First-principles data

| crystal | space group | theory | result |
|---|---|---|---|
| C7H4F2Se | P2_1/m | rVV10 | conventional cell volume 373.8 Å³; number of formula units Z 2 |
| Au2AgCu2Zn2 | C2/m | PET-OMat-S (machine-learned potential) | unit cell volume 211.4 Å³; number of atoms in the cell 14 |
| SrCaTi2O6 | Cmmm | GGA-PBE | conventional cell volume (20 atoms) 238.1 Å³ |
| SrCd2Sb2 | P-3m1 | DFT-LDA | volume of the conventional unit cell (Z = 1) 142.4 Å³ |
| TlAsP2S6 | P21 | PET-MAD-S 1.6 (machine-learned potential) | cell volume V (Z = 2) 509.9 Å³; volume per atom 25.50 Å³ |
| Au2Cu2Al3InTe8 | C2 | PET-OMat-S (machine-learned potential) | volume of the conventional unit cell 967.1 Å³; number of formula units Z 2 |
| SiSn | Pmma | GGA-PBE | cell volume 110.5 Å³; number of formula units Z 2 |
| In3GaO6 | R3 | PET-OMAD-S (machine-learned potential) | unit cell volume (hexagonal axes, 30 atoms) 358.0 Å³ |